DFT results

compound; space group; system; functional; remark; result
ZrY₄Sb₅; I4/m, no. 87; -; r²SCAN+rVV10; -; "ħω_p (intraband, unscreened) 3.05 eV; minimum unscreened plasma energy over polarizations 3.00 eV; energy of the lowest plasmon mode 15.36 eV; α_s (opaque sample) 59 %; daylight transmission at 10 nm thickness 31 %; width of the photon-energy range with hyperbolic dispersion 0.00 eV"
LaZn2Al4; Cmmm; -; r²SCAN; -; "magnitude of C_Q(Zn) 2.51 MHz; max. NQR freq. (Zn) 0.721 MHz"
Cu2ZnSnS4; Pmn21; Al on Sn's site; r²SCAN with HSE06 band edges; -; "charge-state transition level (−/0) referenced to the VBM 0.07 eV; charge-state transition level (−/0) under the CBM 1.15 eV"
FeNi2HgN; P4/mmm; -; LDA (VWN); -; "DOS within ~0.2 eV of E_F 0.915 states/eV per atom; spin polarisation of the electronic states near the Fermi level -36.34 %; largest on-site spin moment 2.014 μB"
Cu₂SrGeSe₄; Ama2, no. 40; -; r²SCAN; -; "Sr phonon band center 95 1/cm; Cu phonon band center 115 1/cm; Ge phonon band center 198 1/cm; Se phonon band center 145 1/cm"
NiMnCo₄Fe₆; C2/m, no. 12; -; PET-OMat-S (machine-learned potential); -; lowest zone-center optical phonon frequency (negative if imaginary) 88.28 1/cm
diamond-cubic C; -; oxygen interstitial migration, charge state 0; CCSD(T) embedded in RPA+; HSE06's own value at that k-point differs by 0.53 eV from that with the cell's usual sampling, so the defect's levels disperse or its state differs; E_m (3D) 3.24 eV
ZnCa₃O₄; Pm-3m, no. 221; -; PBEsol; doubtful: the cell and its end members may not have kept one structure; alloy formation enthalpy from the Fm-3m parent compounds CaO and ZnO 64.74 meV per atom
SnHf₃O₈; C2/m, no. 12; -; HSE06+BSE; -; refractive index n at 589 nm with electron-hole interaction 2.073
TaCo3; R-3m; -; r²SCAN; -; "T_ord (mean field) 312 K; paramagnetic Curie temperature θ_p 311 K"
Au₂CsPSe₄; I222, no. 23; -; r²SCAN+rVV10; -; "mean Bader charge on cesium atoms 0.81 e; mean Bader charge on gold atoms -0.01 e; mean Bader charge on phosphorus atoms 0.50 e; mean Bader charge on selenium atoms -0.32 e"
Ba5PuN4F2; Amm2; -; r²SCAN shifted to the HSE06 gap; -; "calculated optical absorption onset relative to E_g 0.40 eV; lowest photon energy with direct absorption coefficient α_dir ≥ 10 μm⁻¹ 2.80 eV; linear absorption coefficient (direct transitions, 589 nm) 0.75 per μm; photovoltaic efficiency limit of a 0.5 μm film from direct optical transitions 17.2 %"
c-Si; -; defect pair of a substitutional indium atom and interstitial lithium; HSE06; -; binding energy E_b ((In_Si–Liᵢ)⁰ formed from In_Si⁻ + Liᵢ⁺, energy released on pairing) 0.56 eV
delta-AuSn; P63/mmc; Sn 3d5/2 core level; HSE06; -; XPS binding energy referenced to E_F 482.60 eV
Hf2Be2C3; R-3m; -; isotropic Eliashberg theory in r²SCAN; -; r2SCAN superconducting transition temperature from isotropic Eliashberg theory 0.0 K
chalcopyrite-type BeSiP₂; -; -; r²SCAN; -; "shear elastic modulus 76 GPa; elastic modulus (E) 183 GPa"
RuCoY₂; Fm-3m, no. 225; -; r²SCAN; -; E_form -0.20 eV/atom
Ti₃Ga/Ge(110); -; -; r²SCAN with HSE06 band edges; this method failed its lab check; "n-SBH 0.55 eV; p-SBH 0.10 eV"
Al5O8; P63mc; (0001) surface, ending in Al over 3 O and, on the other side, ending in Al over 4 O; r²SCAN; -; "averaged surface energy E_surf 1.45 J/m2; tensile surface stress averaged over both faces and all in-plane directions -4.8 N/m"
ordered AlSe₀.₅S₀.₅; R3m, no. 160; on the lattice of Ga2SeS; DD-RSH-CAM; -; calculated energy gap 2.12 eV
ScPaGe2O8; I-4m2; -; r²SCAN; -; "hull distance 41 meV per atom; crystal binding energy relative to isolated atoms 6.23 eV/atom; ρ_calc 6.10 g/cm^3; energy of formation including the spin-orbit interaction -2.827 eV/atom"
BaMnCrO6; P-3m1; -; r²SCAN+U; the magnetic order is undecided; "maximum on-site magnetic moment 2.78 μB; magnetisation μ_0M 0.26 T; abs(P(E_F)) 96 %; energetic preference for ferromagnetism over the lowest-lying alternative ordering 0.0 meV per magnetic atom"
MnIr2Zn; Fm-3m; -; MS-PBEl; not the ground state; average volume per atom 13.3 Å³/atom
AmFeCuBaO₅; P4mm, no. 99; -; r²SCAN+U; -; "hull distance 18 meV per atom; ρ_calc 8.11 g/cm^3; energy of formation including the spin-orbit interaction -2.355 eV/atom"